## LaLuY2O6 (Pm, monoclinic), ε_[100] = +1%, uniaxial
r²SCAN results
longest distance from Y to its first shell of neighbours: 2.559 Å
mean transverse strain: -0.252 %